Fe2PtNiN [No. 123] / r2SCAN / unit cell volume (Z = 1) 56.28 Å³ / volume per atom 11.26 Å³
ErTbNi2Al8 [No. 65] / PBE / unit cell volume (48 atoms) 833.8 Å³
SrZnOS [No. 63] / r2SCAN+D3(BJ) / unit cell volume (Z = 4) 276.4 Å³
Sc2Se2Te [No. 71] / HSE06 / unit cell volume 269.8 Å³ / number of formula units Z 2 / volume per atom 26.98 Å³
Ti6In2O [No. 164] / PBEsol / unit cell volume (Z = 1) 141.4 Å³ / volume per atom 15.71 Å³
Ti2Si5C7 [No. 160] / r2SCAN / unit cell volume (hexagonal axes) 466.6 Å³ / number of atoms in the cell 42
Y2Zr8O19 [No. 115] / r2SCAN / unit cell volume (29 atoms) 341.6 Å³
SnSe2 [R3m] / rVV10 (remark: doubtful: it relaxed to a cell whose proportions differ from the given one's by over 8%) / unit cell volume (hexagonal axes) 235.7 Å³ / number of atoms in the cell 9
monoclinic LiFeBO3 / r2SCAN+U / unit cell volume (Z = 8) 470.9 Å³ / volume per atom 9.810 Å³
ScLiSTe [No. 166] / PBEsol / unit cell volume (hexagonal axes) 522.2 Å³ / number of formula units Z 6 / volume per atom 21.76 Å³
Cr2W2O9 [No. 70] / PBE+U / unit cell volume 1429 Å³ / number of atoms in the cell 104
TaTi2Al6 [C222] / PBEsol / unit cell volume 296.7 Å³ / number of formula units Z 2